Rh8Mg3La in R3m, rhombohedral by r2SCAN → E_form -0.4 eV atom⁻¹
Pt2MgSc in Cmmm, orthorhombic by r2SCAN → E_form -1.1 eV atom⁻¹
Cu2Pt3Fe3 in Immm, orthorhombic by r2SCAN → E_form -0.2 eV atom⁻¹
Zn3Ni2Y in P6/mmm, hexagonal by BLYP → E_form -0.5 eV atom⁻¹
MoWNb3 in C2/m, monoclinic by r2SCAN → E_form -0.1 eV atom⁻¹
Cd3BeTeS3 in R3m, rhombohedral by GAM → E_form -0.4 eV atom⁻¹
Mn2AlSi in Pmmm by r2SCAN → E_form -0.3 eV atom⁻¹
Sn8Pd3Ca3 in C2/m, monoclinic by r2SCAN → E_form -0.5 eV atom⁻¹
AgCu2Pd5Ca2 in P4/mbm, tetragonal by r2SCAN → E_form -0.4 eV atom⁻¹
Ag2YGe2 in I4/mmm, tetragonal by r2SCAN → E_form -0.4 eV atom⁻¹
Fr3PaSe4 in Cmmm by r2SCAN+rVV10 → E_form -1.5 eV atom⁻¹
rhombohedral CrCl3 by rev-vdW-DF2 → E_form -1.3 eV atom⁻¹; vs expt.: CrCl3 (phase not stated): formation enthalpy -132 kcal/mol (298 K)
RuCaSr2O6 in Fm-3m, cubic by OFR2 (remark: not the ground state) → E_form -2.3 eV atom⁻¹
TlBiSe2 in R-3m by r2SCAN+rVV10 → E_form -0.5 eV atom⁻¹
ZrAgO3 in P2_1, monoclinic by r2SCAN → E_form -2.3 eV atom⁻¹
Li3GaAs2 in Ibam by r2SCAN → E_form -0.7 eV atom⁻¹
Hf3Au5 in P4/mmm by PBEsol → E_form -0.6 eV atom⁻¹
Ga3Co2 in P-3m1, trigonal by r2SCAN → E_form -0.2 eV atom⁻¹
SnAg2BaSb2 in P-3m1, trigonal by r2SCAN+rVV10 → E_form -0.4 eV atom⁻¹
TiS3 in P2_1/m, monoclinic by r2SCAN+rVV10 → E_form -1.2 eV atom⁻¹
CaPt2Sn in P63/mmc by r2SCAN → E_form -0.8 eV atom⁻¹
Cs2TeS4 in C2/m by r2SCAN+rVV10 → E_form -0.8 eV atom⁻¹
ordered Ti3Ta0.5Nb0.5 in Pmm2, orthorhombic, 1 + 1 superlattice by r2SCAN → E_form 0.1 eV atom⁻¹
MgTl2Te4 in R-3m by rVV10 → E_form -0.2 eV atom⁻¹
H2HgF4 in C2/m, monoclinic by LDA (remark: doubtful: it includes the strain energy of another functional's geometry) → E_form -1.7 eV atom⁻¹
La6UO12 in R-3 by r2SCAN → E_form -3.7 eV atom⁻¹
Zn3RhBa in Pm-3m, cubic by r2SCAN → E_form -0.4 eV atom⁻¹
SnBaAsO in P6_3mc, hexagonal by r2SCAN+rVV10 → E_form -1.5 eV atom⁻¹
BaSrNiVO6 in F-43m by HSE06 (remark: doubtful: it includes the strain energy of another functional's geometry) → E_form -2.3 eV atom⁻¹
Heusler SnHfRu2 in Fm-3m, cubic by PBE → E_form -0.6 eV atom⁻¹
GaMoAs in Fdd2, orthorhombic by r2SCAN → E_form -0.1 eV atom⁻¹
ordered Bi2Te1.5S1.5 in Pmn2_1, orthorhombic by r2SCAN+D4 (remark: doubtful: it includes the strain energy of another functional's geometry) → E_form -0.3 eV atom⁻¹